First-principles data

Formula	Symmetry	Theory	Remark	Conventional cell volume (16 atoms) [Å³]
cubic CoNiZnSn	F-43m, no. 216	HSE12s	doubtful	228.1